Calculated properties

PdP3O9 (P-1)
functional: r²SCAN
⟨q_Bader⟩(Pd): 1.50 e
⟨q_Bader⟩(P): 3.87 e
⟨q_Bader⟩(O): -1.46 e

Ba2PdSb2 (C2/m)
functional: r2SCAN+rVV10
⟨q_Bader⟩(Ba): 1.29 e
⟨q_Bader⟩(Pd): -0.74 e
⟨q_Bader⟩(Sb): -0.92 e